First-principles data

NbSe5 in Cmcm
functional: r²SCAN+rVV10
formation energy: -0.48 eV per atom